First-principles data

1. tetragonal Sc2ZnGa2 [P4/mbm]: DFT (r2SCAN) interband part of Im ε(ω) at a photon energy of 0.5 eV 34, interband part of Im ε(ω) at a photon energy of 0.75 eV 27, interband part of Im ε(ω) at a photon energy of 1 eV 33, interband part of Im ε(ω) at a photon energy of 1.25 eV 30, interband part of Im ε(ω) at a photon energy of 1.5 eV 26, interband part of Im ε(ω) at a photon energy of 2 eV 18
2. tetragonal Sc3Ir4Zn [P4/mmm]: DFT (r2SCAN) interband part of Im ε(ω) at a photon energy of 0.5 eV 39, interband part of Im ε(ω) at a photon energy of 0.75 eV 36, interband part of Im ε(ω) at a photon energy of 1 eV 40, interband part of Im ε(ω) at a photon energy of 1.25 eV 33, interband part of Im ε(ω) at a photon energy of 1.5 eV 26, interband part of Im ε(ω) at a photon energy of 2 eV 14
3. orthorhombic Zr2AgC [Cmcm]: DFT (r2SCAN) interband part of Im ε(ω) at a photon energy of 0.5 eV 54, interband part of Im ε(ω) at a photon energy of 0.75 eV 34, interband part of Im ε(ω) at a photon energy of 1 eV 24, interband part of Im ε(ω) at a photon energy of 1.25 eV 26, interband part of Im ε(ω) at a photon energy of 1.5 eV 23, interband part of Im ε(ω) at a photon energy of 2 eV 17
4. ScMoB4 [Immm]: DFT (r2SCAN) interband part of Im ε(ω) at a photon energy of 0.5 eV 43, interband part of Im ε(ω) at a photon energy of 0.75 eV 26, interband part of Im ε(ω) at a photon energy of 1 eV 19, interband part of Im ε(ω) at a photon energy of 1.25 eV 15, interband part of Im ε(ω) at a photon energy of 1.5 eV 13, interband part of Im ε(ω) at a photon energy of 2 eV 18
5. tetragonal Ba2ZnIn7 [P-4m2]: DFT (r2SCAN) interband part of Im ε(ω) at a photon energy of 3 eV 14, interband part of Im ε(ω) at a photon energy of 5 eV 4.1
6. LaAgAl5 [P4/mmm]: DFT (r2SCAN) interband part of Im ε(ω) at a photon energy of 3 eV 15, interband part of Im ε(ω) at a photon energy of 5 eV 6.7
7. tetragonal LaMg2Sn2 [P4/mmm]: DFT (r2SCAN) interband part of Im ε(ω) at a photon energy of 0.5 eV 38, interband part of Im ε(ω) at a photon energy of 0.75 eV 33, interband part of Im ε(ω) at a photon energy of 1 eV 27, interband part of Im ε(ω) at a photon energy of 1.25 eV 25, interband part of Im ε(ω) at a photon energy of 1.5 eV 21, interband part of Im ε(ω) at a photon energy of 2 eV 20
8. CaAu6Zn4 [P-6m2]: DFT (r2SCAN) interband part of Im ε(ω) at a photon energy of 3 eV 4.8, interband part of Im ε(ω) at a photon energy of 5 eV 5.1
9. Ni2MnGa [I4/mmm]: DFT (r2SCAN) interband part of Im ε(ω) at a photon energy of 0.5 eV 8.9, interband part of Im ε(ω) at a photon energy of 0.75 eV 7.6, interband part of Im ε(ω) at a photon energy of 1 eV 9.0, interband part of Im ε(ω) at a photon energy of 1.25 eV 9.2, interband part of Im ε(ω) at a photon energy of 1.5 eV 11, interband part of Im ε(ω) at a photon energy of 2 eV 13
10. SrRu2C2 [Fddd]: DFT (r2SCAN) interband part of Im ε(ω) at a photon energy of 0.5 eV 25, interband part of Im ε(ω) at a photon energy of 0.75 eV 25, interband part of Im ε(ω) at a photon energy of 1 eV 13, interband part of Im ε(ω) at a photon energy of 1.25 eV 17, interband part of Im ε(ω) at a photon energy of 1.5 eV 15, interband part of Im ε(ω) at a photon energy of 2 eV 19
11. monoclinic La2IrCu2 [C2/m]: DFT (r2SCAN) interband part of Im ε(ω) at a photon energy of 3 eV 15, interband part of Im ε(ω) at a photon energy of 5 eV 6.1
12. hexagonal CaFe3Si2 [P6/mmm]: DFT (r2SCAN) interband part of Im ε(ω) at a photon energy of 0.5 eV 45, interband part of Im ε(ω) at a photon energy of 0.75 eV 41, interband part of Im ε(ω) at a photon energy of 1 eV 44, interband part of Im ε(ω) at a photon energy of 1.25 eV 44, interband part of Im ε(ω) at a photon energy of 1.5 eV 22, interband part of Im ε(ω) at a photon energy of 2 eV 19
13. CePu4Co3 [P4/mbm]: DFT (r2SCAN) interband part of Im ε(ω) at a photon energy of 3 eV 20, interband part of Im ε(ω) at a photon energy of 5 eV 8.4
14. hexagonal SrAuGe [P-6m2]: DFT (r2SCAN) interband part of Im ε(ω) at a photon energy of 0.5 eV 3.0, interband part of Im ε(ω) at a photon energy of 0.75 eV 1.8, interband part of Im ε(ω) at a photon energy of 1 eV 3.4, interband part of Im ε(ω) at a photon energy of 1.25 eV 16, interband part of Im ε(ω) at a photon energy of 1.5 eV 22, interband part of Im ε(ω) at a photon energy of 2 eV 10
15. Pd4Au [Immm]: DFT (r2SCAN) interband part of Im ε(ω) at a photon energy of 0.5 eV 104, interband part of Im ε(ω) at a photon energy of 0.75 eV 55, interband part of Im ε(ω) at a photon energy of 1 eV 40, interband part of Im ε(ω) at a photon energy of 1.25 eV 32, interband part of Im ε(ω) at a photon energy of 1.5 eV 26, interband part of Im ε(ω) at a photon energy of 2 eV 17
16. tetragonal ZrCu2Ge2 [I4/mmm]: DFT (r2SCAN) interband part of Im ε(ω) at a photon energy of 0.5 eV 57, interband part of Im ε(ω) at a photon energy of 0.75 eV 43, interband part of Im ε(ω) at a photon energy of 1 eV 35, interband part of Im ε(ω) at a photon energy of 1.25 eV 31, interband part of Im ε(ω) at a photon energy of 1.5 eV 28, interband part of Im ε(ω) at a photon energy of 2 eV 20
17. rhombohedral HfZrCTe [R3m]: DFT (r2SCAN) interband part of Im ε(ω) at a photon energy of 3 eV 12, interband part of Im ε(ω) at a photon energy of 5 eV 11
18. tetragonal Rh2CrSn [P4/mmm]: DFT (r2SCAN) interband part of Im ε(ω) at a photon energy of 0.5 eV 44, interband part of Im ε(ω) at a photon energy of 0.75 eV 39, interband part of Im ε(ω) at a photon energy of 1 eV 44, interband part of Im ε(ω) at a photon energy of 1.25 eV 37, interband part of Im ε(ω) at a photon energy of 1.5 eV 32, interband part of Im ε(ω) at a photon energy of 2 eV 20
19. monoclinic ordered LaTe0.25Se0.25S0.5 [P2/m]: r²SCAN+rVV10 interband part of Im ε(ω) at a photon energy of 0.5 eV 82, interband part of Im ε(ω) at a photon energy of 0.75 eV 40, interband part of Im ε(ω) at a photon energy of 1 eV 30, interband part of Im ε(ω) at a photon energy of 1.25 eV 12, interband part of Im ε(ω) at a photon energy of 1.5 eV 5.8, interband part of Im ε(ω) at a photon energy of 2 eV 2.5
20. orthorhombic Y4Pt3Sn [Pmm2]: DFT (r2SCAN) interband part of Im ε(ω) at a photon energy of 0.5 eV 42, interband part of Im ε(ω) at a photon energy of 0.75 eV 23, interband part of Im ε(ω) at a photon energy of 1 eV 29, interband part of Im ε(ω) at a photon energy of 1.25 eV 24, interband part of Im ε(ω) at a photon energy of 1.5 eV 21, interband part of Im ε(ω) at a photon energy of 2 eV 13
21. monoclinic Sr2CaLaS4 [P2/m]: r²SCAN+rVV10 interband part of Im ε(ω) at a photon energy of 3 eV 0.20, interband part of Im ε(ω) at a photon energy of 5 eV 4.3
22. Sc4SbTe3 [I4/mmm]: r²SCAN+rVV10 interband part of Im ε(ω) at a photon energy of 0.5 eV 18, interband part of Im ε(ω) at a photon energy of 0.75 eV 6.0, interband part of Im ε(ω) at a photon energy of 1 eV 3.8, interband part of Im ε(ω) at a photon energy of 1.25 eV 4.0, interband part of Im ε(ω) at a photon energy of 1.5 eV 4.0, interband part of Im ε(ω) at a photon energy of 2 eV 5.5
23. monoclinic TaV5C4 [C2/m]: DFT (r2SCAN) interband part of Im ε(ω) at a photon energy of 3 eV 16, interband part of Im ε(ω) at a photon energy of 5 eV 12
24. tetragonal In12Bi3Sb [P4/mmm]: r²SCAN+rVV10 interband part of Im ε(ω) at a photon energy of 0.5 eV 132, interband part of Im ε(ω) at a photon energy of 0.75 eV 99, interband part of Im ε(ω) at a photon energy of 1 eV 65, interband part of Im ε(ω) at a photon energy of 1.25 eV 48, interband part of Im ε(ω) at a photon energy of 1.5 eV 36, interband part of Im ε(ω) at a photon energy of 2 eV 19
25. tetragonal ScRhIrSi2 [I-4m2]: DFT (r2SCAN) interband part of Im ε(ω) at a photon energy of 3 eV 11, interband part of Im ε(ω) at a photon energy of 5 eV 9.0
26. cubic ScRuIrSn [F-43m]: DFT (r2SCAN) interband part of Im ε(ω) at a photon energy of 3 eV 15, interband part of Im ε(ω) at a photon energy of 5 eV 13
27. Y2Cu7In3 [P2/m]: DFT (r2SCAN) interband part of Im ε(ω) at a photon energy of 3 eV 11, interband part of Im ε(ω) at a photon energy of 5 eV 7.5
28. La6BiSe3S2 [C2/m]: r²SCAN+rVV10 interband part of Im ε(ω) at a photon energy of 0.5 eV 50, interband part of Im ε(ω) at a photon energy of 0.75 eV 15, interband part of Im ε(ω) at a photon energy of 1 eV 6.4, interband part of Im ε(ω) at a photon energy of 1.25 eV 3.8, interband part of Im ε(ω) at a photon energy of 1.5 eV 2.8, interband part of Im ε(ω) at a photon energy of 2 eV 3.1
29. trigonal Sc3Au4Zn2In2 [P-3m1]: DFT (r2SCAN) interband part of Im ε(ω) at a photon energy of 3 eV 10, interband part of Im ε(ω) at a photon energy of 5 eV 7.9
30. RhGa5 [Cmcm]: DFT (r2SCAN) interband part of Im ε(ω) at a photon energy of 0.5 eV 61, interband part of Im ε(ω) at a photon energy of 0.75 eV 39, interband part of Im ε(ω) at a photon energy of 1 eV 31, interband part of Im ε(ω) at a photon energy of 1.25 eV 30, interband part of Im ε(ω) at a photon energy of 1.5 eV 31, interband part of Im ε(ω) at a photon energy of 2 eV 25
31. trigonal BaMgPd2Ga2 [P-3m1]: DFT (r2SCAN) interband part of Im ε(ω) at a photon energy of 0.5 eV 23, interband part of Im ε(ω) at a photon energy of 0.75 eV 27, interband part of Im ε(ω) at a photon energy of 1 eV 30, interband part of Im ε(ω) at a photon energy of 1.25 eV 20, interband part of Im ε(ω) at a photon energy of 1.5 eV 15, interband part of Im ε(ω) at a photon energy of 2 eV 16
32. Sr2Pd2ZnAl [Ibam]: DFT (r2SCAN) interband part of Im ε(ω) at a photon energy of 3 eV 6.3, interband part of Im ε(ω) at a photon energy of 5 eV 2.9